ScIn3GaN5 in Imm2 by MACE-MPA-0 (machine-learned potential) => unit cell volume 297.7 Å³, number of formula units Z 2